CoNiRu$_{6}$ [Cmmm, orthorhombic] | GGA-PBEsol (remark: another spin order may be lower) | magnetic moment: 5.07 μB per formula unit
CrRuSbO$_{7}$ [P2$_{1}$, monoclinic] | r2SCAN+U+rVV10 | magnetic moment: 0.00 μB per formula unit
Co3Ni [P63/mmc] | r²SCAN | magnetic moment: 6.06 μB per formula unit
Sr$_{2}$Br$_{3}$ [C2/m, monoclinic] | HSEsol | magnetic moment: 0.00 μB per formula unit
Gd$_{2}$Mg$_{3}$Cd [P6$_{3}$/mmc, hexagonal] | r²SCAN (remark: the magnetic order is undecided) | magnetic moment: 16.93 μB per formula unit
FePd$_{2}$Pt$_{3}$ [Cmmm, orthorhombic] | r²SCAN | magnetic moment: 5.12 μB per formula unit
CoCuAl$_{2}$ [P4/mmm, tetragonal] | GGA-PBEsol | magnetic moment: 0.33 μB per formula unit
GaAsO$_{3}$ [P6$_{3}$22, hexagonal] | r2SCAN+rVV10 | magnetic moment: 0.00 μB per formula unit
Fe$_{3}$CoB$_{2}$ [Fmm2, orthorhombic] | DFT-LDA | magnetic moment: 5.17 μB per formula unit
TiRuO$_{4}$ [I4$_{1}$md, tetragonal] | r2SCAN+rVV10 | magnetic moment: 0.00 μB per formula unit
CuNiO$_{2}$ [I4$_{1}$/amd, tetragonal] | HSEsol | magnetic moment: 0.00 μB per formula unit
Ca2MnNiO6 [P4/mmm] | RPBE (remark: another spin order may be lower) | magnetic moment: 2.59 μB per formula unit
MnHfO$_{3}$ [R$\bar{3}$, rhombohedral] | r²SCAN | magnetic moment: 0.00 μB per formula unit
Fe$_{2}$SeO$_{6}$ [P321, trigonal] | r²SCAN | magnetic moment: 0.00 μB per formula unit
tetragonal Mo$_{5}$Si$_{3}$ | HSEsol | magnetic moment: 0.00 μB per formula unit
Na$_{2}$V$_{3}$SeO$_{8}$ [R$\bar{3}$m, rhombohedral] | PBE+U (remark: another spin order may be lower) | magnetic moment: 5.00 μB per formula unit
NaAg$_{3}$Bi$_{2}$Ni$_{4}$V$_{6}$O$_{24}$ [P$\bar{1}$, triclinic] | r2SCAN+U | magnetic moment: 0.00 μB per formula unit
Fe$_{2}$RhAu [C2/m, monoclinic] | HSE (remark: doubtful: the run may have ended in a false, metastable or unconverged electronic or spin state; another spin order may be lower) | magnetic moment: 7.57 μB per formula unit
Fe$_{4}$ZrN$_{5}$ [P3m1, trigonal] | r²SCAN | magnetic moment: 0.00 μB per formula unit
FePb$_{2}$ [P4$_{2}$/mnm, tetragonal] | r²SCAN (remark: another spin order may be lower) | magnetic moment: 1.9 μB per formula unit
CsCuCdTe$_{2}$ [I$\bar{4}$m2, tetragonal] | r2SCAN+rVV10 | magnetic moment: 0.00 μB per formula unit
Nb$_{2}$RuIrO$_{8}$ [Cmmm, orthorhombic] | LAK (remark: another spin order may be lower) | magnetic moment: 1.30 μB per formula unit
Mn$_{2}$Pd$_{3}$As [P$\bar{3}$m1, trigonal] | r²SCAN | magnetic moment: 0.00 μB per formula unit
EuZn$_{2}$GaSi [I4mm, tetragonal] | LDA (VWN) (remark: another spin order may be lower) | magnetic moment: 6.83 μB per formula unit